DFT results

r2SCAN+U gives the magnesium manganese vanadium oxide MgMnV2O6 (space group #8) an elastic shear modulus of 50.3 GPa, a modulus of elasticity of 134 GPa, a Poisson's coefficient ν of 0.33, a mass density of 3.66 g/cc, a B of 127 GPa and an A_U of 0.90. r2SCAN meta-GGA predicts that CaEu2Cu2O6 (space group C2/c) has an elastic shear modulus of 53.8 GPa, a modulus of elasticity of 140 GPa, a Poisson's coefficient ν of 0.30, a mass density of 6.81 g/cc, a B of 113 GPa and an A_U of 0.73. r2SCAN meta-GGA gives TiCuGaSi (space group P4/nmm) an elastic shear modulus of 83.1 GPa, a modulus of elasticity of 205 GPa, a Poisson's coefficient ν of 0.23, a mass density of 6.13 g/cc, a B of 127 GPa and an A_U of 0.28. r2SCAN meta-GGA predicts that TiCrAs (space group P-62m) has an elastic shear modulus of 73.8 GPa, a modulus of elasticity of 183 GPa, a Poisson's coefficient ν of 0.24, a mass density of 6.48 g/cc, a B of 115 GPa and an A_U of 0.34.